First-principles data

compound	space group	case	experiment	method	remark	result
ilmenite NiTiO3	R-3	-2% uniaxial strain along [0001]	-	MACE-MPA-0 (machine-learned potential)	-	energy relative to the unstrained cell 2.625 meV/atom; uniaxial stress, positive in tension -3.940 GPa
Dy2O3	Ia-3	hole self-trapping	-	r2SCAN meta-GGA	-	trapping energy 0.48 eV; level above valence band 1.45 eV; distortion energy 0.97 eV; hopping barrier 0.04 eV
P-4m2 InGaSb2(100) [zincblende (110)] on P-43m Cu3TaS4(110)	-	-	-	r²SCAN+rVV10 with HSE06 band edges	-	valence offset (film less substrate) 1.31 eV; conduction offset (film less substrate) -1.43 eV
Ca3Ce2ThP6	C2/m	-	-	r²SCAN+rVV10	-	electrons per atom (filled shells, Ce 5d) 2.3; electrons per atom (filled shells, Ce 4f) 1.0; band centre from the valence band top (filled shells, Ce 4f) -0.52 eV; electrons per atom (filled shells, Th 6d) 2.5; electrons per atom (filled shells, Th 5f) 0.5; band centre from the valence band top (filled shells, Th 5f) -0.82 eV
Ag5Al4	I4/mmm	-	-	DFT (PBEsol)	-	volume 16.1 Å³/atom
CsTbZnSe3	Cmcm	F on Se's site, site 8f at 0 0.38 0.56	-	HSE06 hybrid DFT	4f levels left out	transition level above valence band (+1/-1) 2.23 eV; transition level below conduction band (+1/-1) 0.76 eV
V6PdSn	Pm-3	-	-	r2SCAN meta-GGA	-	electrons per atom (filled shells, Sn 5p) 3.2; band centre from the Fermi level (filled shells, Sn 5p) -3.69 eV
MgNi2Al	Fm-3m	-	-	rSCAN	-	theoretical band gap 0.00 eV
Ba2Se3S	P1	hole carriers	-	HSE06 + spin-orbit coupling	-	highest power factor over relaxation time (300 K) 7.7 ×10¹⁰ W/(m K² s); highest power factor over relaxation time (600 K) 16 ×10¹⁰ W/(m K² s); highest power factor over relaxation time (900 K) 26 ×10¹⁰ W/(m K² s)
Hf2RhIr	Cmcm	-	-	r2SCAN meta-GGA	-	field gradient Vzz (Rh) -7.85 ×10²¹ V/m²; field gradient's asymmetry (Rh) 0.74
GeSbO2I	I4mm	-	-	DFT (PBEsol)	-	mean electron effective mass 0.26 m_e
cubic CsClO4	-	-	-	r2SCAN meta-GGA	signs depend on the cell's orientation	Pockels coefficient (r41) 0.25 pm/V
C7H4N4O3Zn	P21/c	-	-	r²SCAN+rVV10	-	energy above hull 140 meV/atom; cohesive energy 5.29 eV/atom; density 2.29 g/cm³
Hf3La/a-Al2O3 interface	-	-	-	r2SCAN meta-GGA	a learned potential made the glass; this method failed a lab check: effective work function on HfO₂	effective work function 3.434 eV
Sb(N3)3	P-1	-	-	r²SCAN+rVV10	-	nearest neighbours (N–N) 1.13 Å; nearest neighbours (Sb–N) 2.15 Å
WO3	Pbcm	-	WO3 (P21/c): refractive index 2.5 (single crystal, 298 K, mean of principal indices, modified Chaulnes method), refractive index 2.3	r²SCAN shifted to the HSE06 gap	-	refractive index at 589 nm (along a) 2.28; refractive index at 589 nm (along b) 2.32; refractive index at 589 nm (along c) 2.45